Simulation summary

MgSb2Te4 (space group #166) by strained cells' levels (r2SCAN, without spin-orbit coupling) -> conduction-band deformation potential 2.2 eV